Simulation summary

trigonal ordered Na0.5Li1.5SrS2 [P3m1, trigonal]
functional: r²SCAN+rVV10
conventional cell volume: 214.0 Å³
number of atoms in the cell: 10

antiperovskite Y3TlC
functional: PET-OMat-S (machine-learned potential)
conventional cell volume: 119.1 Å³
number of formula units Z: 1
volume per atom: 23.81 Å³

Ba2Sr2SnS5 [Cm]
functional: vdW-DF2
conventional cell volume: 636.3 Å³
number of formula units Z: 2

tetragonal Ni1 Pt2 Sn1 [P4/mmm, tetragonal]
functional: hybrid DFT (HSE06)
unit cell volume (4 atoms): 60.17 Å³

orthorhombic ordered Sr0.5Ca0.5ScSbO [Pmm2, orthorhombic]
functional: hybrid DFT (HSE06)
conventional cell volume: 195.9 Å³
number of atoms in the cell: 8
volume per atom: 24.49 Å³

monoclinic Au1 Ir1 Mg4 Rh1 Ru1 [P2/m, monoclinic]
functional: DFT (r2SCAN)
unit cell volume (16 atoms): 243.5 Å³

Ag2CaGeS2Se2 [Fmm2]
functional: hybrid DFT (HSE06)
cell volume: 823.5 Å³
number of formula units Z: 4

CuAu-ordered Al0.5Ga0.5N [P-4m2, tetragonal]
functional: SevenNet-0 (machine-learned potential)
cell volume V: 44.69 Å³
number of atoms in the cell: 4
volume per atom: 11.17 Å³